## WRh2Co intermetallic in Cmcm
DFT-r2SCAN results
density of states within about 0.2 eV of the Fermi level: 0.841 states/eV per atom

## CaInNiO4 in P212121
PBE+U results
largest spin moment on one atom: 2.020 μB

## beryllium selenide (110) (F-43m)/InGaN2 (010) (Pmc21) [wurtzite (10-10)]
r2SCAN+rVV10 with HSE06 band edges results
valence offset (film less substrate): 0.434 eV
conduction offset (film less substrate): 2.17 eV

## MgAs2 (magnesium arsenide) in I4122
r2SCAN with spin–orbit coupling results
undoped Seebeck coefficient (a, 600 K): -608 μV/K
undoped Seebeck coefficient (a, 900 K): -490 μV/K
undoped Seebeck coefficient (c, 600 K): -325 μV/K
undoped Seebeck coefficient (c, 900 K): -261 μV/K

## Fe5Pt intermetallic in Cmmm
DFT-r2SCAN results
wavelength (dip in reflectance): 390 nm
reflectance (dip in reflectance): 49 %

## YbCl2 in Pbca, at 300 K
DFT-r2SCAN results
frequency below which heat is carried in 100 nm grains (50%): 37 cm-1
frequency below which heat is carried in 100 nm grains (90%): 101 cm-1

## Pd2VSe4 (palladium vanadium selenide) in Pbam
DFT-r2SCAN results
density: 6.73 g/cm³
energy above competing phases: 89 meV/atom
cohesive energy: 3.79 eV/atom
states at Fermi level: 0.24 per eV per atom

## BaLa4Se5 (barium lanthanum selenide) in C2/m
r2SCAN+rVV10 results
energy of formation: -2.27 eV per atom

## Cs2LiAlCl6 (cesium lithium aluminum chloride) in Fm-3m, at 1.5 GPa
TASK results
calculated band gap: 6.51 eV

## RbTi2Br8 (rubidium titanium bromide) in P-1
r2SCAN+U+rVV10 results
plasma frequency: 0.28 eV
rms Fermi velocity: 0.30 ×10⁵ m/s
resistivity times mean free path: 201 ×10⁻¹⁶ Ω m²
lowest plasma frequency: 0.22 eV
highest plasma frequency: 0.35 eV
resistivity times mean free path along best axis: 135 ×10⁻¹⁶ Ω m²

## Cu2Al6O5(BO3)4 in Cm, at 600 K
DFT-r2SCAN results
lattice thermal conductivity within one 100 nm grain (a): 1.4 W/(m K)
lattice thermal conductivity within one 100 nm grain (b): 2.2 W/(m K)
lattice thermal conductivity within one 100 nm grain (c): 1.4 W/(m K)

## Sc6SiGeC2 in Fm-3m, (001) plane strained biaxially by -1.6%
DFT-r2SCAN results
lowest optical phonon at the zone centre (negative if imaginary): 75.72 cm⁻¹